Task: estimate the DFT-PBE result for δ-NbN.
Answer: volume of the conventional unit cell (8 atoms) 85.74 Å³

Task: estimate the PET-OMat-S (machine-learned potential) result for In₃Mg₂As₃ (P4mm) (remark: doubtful: it relaxed to a cell whose proportions differ from the given one's by over 8%).
Answer: unit cell volume 179.3 Å³ and number of atoms in the cell 8